We ran r2SCAN, quasi-harmonic to first order, at constant pressure, with the electrons' part, if any on ThYB5 (P21/c) and found that its Cp(300 K) from r2SCAN is 116.9 J/(mol K).
We ran r2SCAN on MgBa3 (P4/mmm) and found that its energy above the hull (EAH) is 10 meV atom⁻¹, its cohesive energy is 1.98 eV atom⁻¹, its D(EF) is 0.96 per eV per atom, its band value of the electronic specific heat coefficient is 9.08 mJ/(mol K²) and its density is 3.27 g/cc.
When Pt2Hf3Si3 (Cmcm) is calculated with r2SCAN, the energy above the hull (EAH) is 34 meV atom⁻¹, the cohesive energy is 6.61 eV atom⁻¹, the D(EF) is 0.34 per eV per atom, the band value of the electronic specific heat coefficient is 6.48 mJ/(mol K²), the density is 12.77 g/cc and the spin-orbit-corrected formation energy per atom is -1.045 eV atom⁻¹.
When Mo2CuSbO8 (C2/c) is calculated with r2SCAN, the phonon entropy Sph(50 K) is 18 J/(mol K), the phonon entropy Sph(100 K) is 67 J/(mol K), the phonon entropy Sph(200 K) is 167 J/(mol K), the phonon entropy Sph(298 K) is 251 J/(mol K), the phonon entropy Sph(600 K) is 430 J/(mol K) and the phonon entropy Sph(1000 K) is 575 J/(mol K).
We ran r2SCAN+rVV10 on PtBa2P2 (C2/m) and found that its energy above the hull (EAH) is 77 meV atom⁻¹, its cohesive energy is 4.71 eV atom⁻¹, its D(EF) is 0.40 per eV per atom, its band value of the electronic specific heat coefficient is 4.65 mJ/(mol K²), its density is 6.69 g/cc and its spin-orbit-corrected formation energy per atom is -1.164 eV atom⁻¹.
We ran PBEsol+DMFT on NbSc3N4 (Cmmm) and found that its γ is 4.856 mJ/(mol K²).
When In7Pt3 (Im-3m) is calculated with r2SCAN, the heat capacity at 50 K and constant volume is 126 J/(mol K), the heat capacity at 100 K and constant volume is 203 J/(mol K), the heat capacity at 200 K and constant volume is 236 J/(mol K), the heat capacity at 298 K and constant volume is 243 J/(mol K), the heat capacity at 600 K and constant volume is 248 J/(mol K) and the heat capacity at 1000 K and constant volume is 249 J/(mol K).
When RuHfSr2O6 (Fm-3m) is calculated with r2SCAN, the energy above the hull (EAH) is 16 meV atom⁻¹, the cohesive energy is 6.16 eV atom⁻¹, the D(EF) is 0.25 per eV per atom, the band value of the electronic specific heat coefficient is 6.0 mJ/(mol K²), the density is 7.05 g/cc and the spin-orbit-corrected formation energy per atom is -2.836 eV atom⁻¹.
We ran r2SCAN on NiScY2 (Pnma) and found that its energy above the hull (EAH) is 35 meV atom⁻¹, its cohesive energy is 4.43 eV atom⁻¹, its D(EF) is 1.11 per eV per atom, its band value of the electronic specific heat coefficient is 10.44 mJ/(mol K²) and its density is 4.78 g/cc.
When Sc3NiAg (Fmmm) is calculated with r2SCAN, the energy above the hull (EAH) is 87 meV atom⁻¹, the cohesive energy is 4.16 eV atom⁻¹, the D(EF) is 0.82 per eV per atom, the band value of the electronic specific heat coefficient is 9.70 mJ/(mol K²) and the density is 5.10 g/cc.
When V2Sr3O6 (I4/mmm) is calculated with PBEsol+DMFT, the γ is 162.5 mJ/(mol K²).
We ran PBEsol+DMFT on TiRuHfSi2 (I-4m2) and found that its γ is 7.300 mJ/(mol K²).
When FeZrScSi2 (C2/m) is calculated with r2SCAN, the energy above the hull (EAH) is 10 meV atom⁻¹, the cohesive energy is 5.50 eV atom⁻¹, the D(EF) is 0.42 per eV per atom, the band value of the electronic specific heat coefficient is 4.95 mJ/(mol K²) and the density is 5.06 g/cc.
When TlHCO2 (thallium(I) formate) (Pnna) is calculated with r2SCAN, the heat capacity at 50 K and constant volume is 38.0 J/(mol K), the heat capacity at 100 K and constant volume is 59.0 J/(mol K), the heat capacity at 200 K and constant volume is 71.5 J/(mol K), the heat capacity at 298 K and constant volume is 78.0 J/(mol K), the heat capacity at 600 K and constant volume is 96.0 J/(mol K) and the heat capacity at 1000 K and constant volume is 109.0 J/(mol K).
When InPtBa2O6 (R-3m) is calculated with r2SCAN, the energy above the hull (EAH) is 35 meV atom⁻¹, the cohesive energy is 4.83 eV atom⁻¹, the D(EF) is 0.48 per eV per atom, the band value of the electronic specific heat coefficient is 11.4 mJ/(mol K²), the density is 7.64 g/cc and the spin-orbit-corrected formation energy per atom is -1.927 eV atom⁻¹.
When YSrNaH6 (P3) is calculated with r2SCAN, harmonic, the edge wavenumber ratio ν_high/ν_low for the first gap in the r2SCAN lattice vibration spectrum (1 in the absence of a gap) is 2.44, the zero-point vibrational energy (ZPVE) from the r2SCAN meta-GGA is 119.8 meV atom⁻¹ and the S_vib(298 K, r2SCAN) is 124.2 J/(mol K).